DFT results

With DFT (r2SCAN), we obtain for hexagonal OsTiSi (P$\bar{6}$2m) a crystallographic density D$_x$ of 10.28 g cm⁻³, an energy relative to competing phases of 49 meV atom⁻¹, a cohesive energy of 6.62 eV atom⁻¹ and a density of states at the Fermi energy of 0.59 per eV per atom.
With r2SCAN+rVV10, we obtain for orthorhombic PdK$_2$Te (Cmcm) a crystallographic density D$_x$ of 4.26 g cm⁻³, an energy relative to competing phases of 105 meV atom⁻¹ and a cohesive energy of 3.00 eV atom⁻¹.
With DFT-PBE, we obtain for MnP-type WP (Pnma) a crystallographic density D$_x$ of 12.13 g cm⁻³, an energy relative to competing phases of 29 meV atom⁻¹, a cohesive energy of 6.32 eV atom⁻¹ and a density of states at the Fermi energy of 0.41 per eV per atom. Experiment gives it a density of 12.4 g/cm³.
Calculations on rhombohedral NbTaNiSe$_6$ (R3m) with r2SCAN+rVV10 yield a crystallographic density D$_x$ of 7.02 g cm⁻³, a cohesive energy of 4.76 eV atom⁻¹ and a density of states at the Fermi energy of 0.415 per eV per atom.
With DFT (r2SCAN), we obtain for Na2Au2In (P4/mbm) a crystallographic density D$_x$ of 8.05 g cm⁻³, a cohesive energy of 2.61 eV atom⁻¹ and a density of states at the Fermi energy of 0.29 per eV per atom.
Calculations on monoclinic AuAgRb$_2$I$_6$ (C2/m) with r2SCAN+rVV10 yield a crystallographic density D$_x$ of 5.25 g cm⁻³, an energy relative to competing phases of 21 meV atom⁻¹ and a cohesive energy of 2.50 eV atom⁻¹.
Calculations on BeCO3 (Pma2) with DFT (r2SCAN) yield a crystallographic density D$_x$ of 2.25 g cm⁻³, an energy relative to competing phases of 7 meV atom⁻¹ and a cohesive energy of 6.04 eV atom⁻¹.
With r2SCAN+rVV10, we obtain for rhombohedral AlAuS$_2$ (R$\bar{3}$m) a crystallographic density D$_x$ of 6.25 g cm⁻³, an energy relative to competing phases of -40 meV atom⁻¹ and a cohesive energy of 4.28 eV atom⁻¹.
With r2SCAN+rVV10, we obtain for tetragonal PdCs$_2$Cl$_6$ (I4/mmm) a crystallographic density D$_x$ of 3.84 g cm⁻³ and a cohesive energy of 2.96 eV atom⁻¹.
Calculations on Pt2In (P63/mmc) with DFT-PBE yield a crystallographic density D$_x$ of 16.09 g cm⁻³, an energy relative to competing phases of 91 meV atom⁻¹, a cohesive energy of 4.79 eV atom⁻¹ and a density of states at the Fermi energy of 0.26 per eV per atom.
Calculations on GdOSe (I4/mmm) with DFT (r2SCAN) yield a crystallographic density D$_x$ of 7.00 g cm⁻³ and a cohesive energy of 5.87 eV atom⁻¹.
With DFT (r2SCAN), we obtain for NaCl-type SnP a crystallographic density D$_x$ of 5.80 g cm⁻³, a cohesive energy of 3.32 eV atom⁻¹ and a density of states at the Fermi energy of 0.31 per eV per atom. In experiments on it, the density is 5.86 g/cm³ (NaCl type, high-pressure phase quenched to ambient, powder X-ray diffraction).
Calculations on tetragonal Pt$_3$BaGe (P4/nmm) with DFT (r2SCAN) yield a crystallographic density D$_x$ of 12.94 g cm⁻³, a cohesive energy of 5.31 eV atom⁻¹ and a density of states at the Fermi energy of 0.29 per eV per atom.
Calculations on tetragonal Rh$_2$RbSb$_2$ (I4/mmm) with r2SCAN+rVV10 yield a crystallographic density D$_x$ of 6.88 g cm⁻³, an energy relative to competing phases of -35 meV atom⁻¹, a cohesive energy of 4.15 eV atom⁻¹ and a density of states at the Fermi energy of 0.32 per eV per atom.
With DFT (r2SCAN), we obtain for rhombohedral Cu$_6$Nb$_7$ (R$\bar{3}$m) a crystallographic density D$_x$ of 8.80 g cm⁻³, an energy relative to competing phases of 31 meV atom⁻¹, a cohesive energy of 5.24 eV atom⁻¹ and a density of states at the Fermi energy of 0.80 per eV per atom.
With DFT (r2SCAN), we obtain for La3Zn2Ag (P-3m1) a crystallographic density D$_x$ of 6.720 g cm⁻³, a mean nearest-neighbour (NN) spacing of 3.233 Å, a unit-cell parameter a of 5.342 Å, a cell parameter along the c axis of 6.553 Å, a mean bond length at the Zn site for 8-fold coordination of 3.270 Å and a mean bond length at the Ag site for 8-fold coordination of 3.280 Å.